Calculated properties

Q: What does r2SCAN+U give for CoF₅La (C2/c)?
A: The mean-field critical temperature is 37 K and the Weiss constant θ is -38 K.

Q: What does r2SCAN give for KBaFeO3 (Cmce)?
A: The mean-field critical temperature is 826 K, the Weiss constant θ is -826 K, the bandwidth of spin-wave excitations is 90 meV and the maximum magnon velocity is 39 km s⁻¹.

Task: estimate the r2SCAN result for Ba2Gd2Si4O13 (C2/c).
Answer: mean-field critical temperature 3.1 K, Weiss constant θ -2.7 K, bandwidth of spin-wave excitations 0.14 meV, maximum magnon velocity 0.053 km s⁻¹ and lowest magnon propagation speed 0.01 km s⁻¹

Task: estimate the r2SCAN result for γ-FeLiO₂.
Answer: mean-field critical temperature 716 K and Weiss constant θ -646 K

Q: What does r2SCAN give for ScTi2Mo (P4/mmm)?
A: The mean-field critical temperature is 385 K and the Weiss constant θ is 280 K.

Task: estimate the r2SCAN+U+rVV10 result for F₇Mn₂ (P1̄).
Answer: mean-field critical temperature 55 K, Weiss constant θ 18 K, bandwidth of spin-wave excitations 13 meV and maximum magnon velocity 0.93 km s⁻¹

Task: estimate the r2SCAN+U result for CaF₅Mn (P2₁/c).
Answer: mean-field critical temperature 108 K, Weiss constant θ -107 K, bandwidth of spin-wave excitations 14 meV and maximum magnon velocity 8.4 km s⁻¹

Task: estimate the r2SCAN result for AuCr₄GaS₈ (F4̄3m).
Answer: mean-field critical temperature 242 K, Weiss constant θ 203 K, bandwidth of spin-wave excitations 59 meV and maximum magnon velocity 2.5 km s⁻¹

Q: What does r2SCAN give for CCoN₂ (P6₃/mmc)?
A: The mean-field critical temperature is 462 K and the maximum magnon velocity is 42 km s⁻¹.

Task: estimate the r2SCAN result for F₆PtSc (P1̄).
Answer: mean-field critical temperature 18 K and Weiss constant θ -19 K

Task: estimate the r2SCAN+U result for NaBaCr2F9 (P21/c).
Answer: mean-field critical temperature 10 K, Weiss constant θ 2.6 K, bandwidth of spin-wave excitations 2.7 meV and maximum magnon velocity 0.34 km s⁻¹

Q: What does r2SCAN+U+rVV10 give for Bi₂CoO₇S (Pbcm)?
A: The mean-field critical temperature is 71 K, the Weiss constant θ is -98 K, the bandwidth of spin-wave excitations is 9.8 meV and the maximum magnon velocity is 3.5 km s⁻¹.